First-principles data

[HSEsol] hexagonal TaAs (tantalum arsenide) (#189): cell volume = 115.8 Å³, number of atoms in the cell = 6
[r2SCAN] tetragonal Ag2BeGeO4 (#82): cell volume = 189.0 Å³, number of formula units Z = 2, volume per atom = 11.81 Å³
[r2SCAN+D3(BJ)-ATM] tetragonal intermetallic LaAgZnGa2 (#119): cell volume (Z = 2) = 200.6 Å³, volume per atom = 20.06 Å³
[PET-OMat-S (machine-learned potential)] monoclinic AsB5P7Sc3 (#6): cell volume (16 atoms) = 251.3 Å³, volume per atom = 15.71 Å³
[r2SCAN] tetragonal Zr3Pt4Sb4 (zirconium platinum antimonide) (#121): cell volume (22 atoms) = 510.8 Å³
[r2SCAN] CsRb3Fe2O4 (Amm2): cell volume = 474.4 Å³, number of formula units Z = 2
[AM05] tetragonal intermetallic V5Pd (#123): cell volume = 79.34 Å³, number of formula units Z = 1
[PET-OMat-S+D3(BJ) (machine-learned potential)] monoclinic In4SSe2Te (#6): cell volume (8 atoms) = 242.1 Å³
[r2SCAN] orthorhombic Ce2MnN3 (cerium manganese nitride) (#71): cell volume = 164.9 Å³, number of atoms in the cell = 12, volume per atom = 13.74 Å³
[optB88-vdW] CuInSe2 (P-4m2): cell volume = 104.6 Å³, number of atoms in the cell = 4, volume per atom = 26.14 Å³
[rev-vdW-DF2] Mg2CdBr6 (C2/m): cell volume = 496.5 Å³, number of atoms in the cell = 18
[r2SCAN+D4] orthorhombic CCl4 (#63): cell volume (20 atoms) = 506.2 Å³
[PBE] YP (P63/mmc): cell volume = 111.9 Å³, number of atoms in the cell = 4, volume per atom = 27.98 Å³
[r2SCAN+D4] triclinic B20LiN20 (#2): cell volume = 356.3 Å³, number of formula units Z = 1, volume per atom = 8.690 Å³
[LDA] trigonal CaPtWO6 (calcium platinum tungsten oxide) (#149): cell volume = 112.1 Å³, number of formula units Z = 1, volume per atom = 12.46 Å³
[HSE06] trigonal CdMg3Zn4Se8 (cadmium magnesium zinc selenide) (#156): cell volume = 400.8 Å³, number of formula units Z = 1
[HSE06] monoclinic Cd2MgZn5Te8 (cadmium magnesium zinc telluride) (#8): cell volume (32 atoms) = 993.7 Å³
[PBE] LuAuSn (F-43m): cell volume (Z = 4) = 295.5 Å³
[MS-B86bl] cubic intermetallic CrMn2Ni (#225) (remark: doubtful): cell volume (16 atoms) = 204.0 Å³
[HSE06] TiPdSi (P-62m): cell volume (9 atoms) = 131.7 Å³, volume per atom = 14.64 Å³
[r2SCAN] hexagonal Zn4GaAlO7 (zinc gallium aluminum oxide) (#194): cell volume (26 atoms) = 283.9 Å³
[r2SCAN+rVV10] UV2O8 (Pnma): cell volume (Z = 4) = 645.0 Å³
[r2SCAN+rVV10] orthorhombic RuSb (ruthenium antimonide) (#62): cell volume = 146.4 Å³, number of formula units Z = 4
[PBEsol] hexagonal ScNiGe (scandium nickel germanide) (#186): cell volume = 91.01 Å³, number of formula units Z = 2
[PBEsol] Rb2PtSe2 (Immm): cell volume = 286.6 Å³, number of atoms in the cell = 10
[PBEsol] NbMoAs4 (Cm): cell volume = 209.8 Å³, number of atoms in the cell = 12
[rev-vdW-DF2] monoclinic SSeSn (#12): cell volume = 295.9 Å³, number of atoms in the cell = 12
[r2SCAN] Ba3La6Fe2Co (P-31m): cell volume (12 atoms) = 435.7 Å³
[r2SCAN] monoclinic TlGaSe2 (C2/c): cell volume (Z = 16) = 1832 Å³, volume per atom = 28.62 Å³
[SevenNet-0 (machine-learned potential)] trigonal intermetallic NbMn8Co3 (#156): cell volume = 135.5 Å³, number of atoms in the cell = 12, volume per atom = 11.29 Å³
[r2SCAN] Co4Fe5Ge3O16 (Cm): cell volume (56 atoms) = 584.6 Å³, volume per atom = 10.44 Å³
[SevenNet-l3i5 (machine-learned potential)] cubic CaO3V (#221): cell volume = 56.87 Å³, number of atoms in the cell = 5, volume per atom = 11.37 Å³